Computed values

DFT-r2SCAN gives cubic Hf$_{6}$Rh$_{7}$Ga$_{16}$ (space group No. 225) a shear modulus of 55 GPa.

r²SCAN+U gives SrFeF4 (space group C2/c) a number of electrons in occupied 3d states per Fe atom of 6.1, a barycentre of the filled part of the Fe 3d band referenced to the valence band edge E$_{v}$ of -3.40 eV, a number of electrons in occupied 2p states per F atom of 5.8 and a barycentre of the filled part of the F 2p band referenced to the valence band edge E$_{v}$ of -4.89 eV.